1. RuI2Br [Amm2, no. 38]: r2SCAN+rVV10 plasma energy ħω_p 0.30 eV, rms Fermi velocity ⟨v_F²⟩^(1/2) 1.14 ×10⁵ m/s, ρ0λ product 716 ×10⁻¹⁶ Ω m², lowest free-carrier plasma energy 0.29 eV, maximum plasma energy ħω_p 0.32 eV, ρ0λ along the best axis 655 ×10⁻¹⁶ Ω m²
2. W3SiGe5 [C2, no. 5]: SG4 volume 14.6 A^3/atom
3. Lu2O4 [C2/m, no. 12]: r2SCAN centroid of the Lu-projected phonon DOS 145 cm⁻¹, centroid of the O-projected phonon DOS 441 cm⁻¹
4. VCr5Ir6 [Immm]: r2SCAN heat of formation -0.31 eV atom⁻¹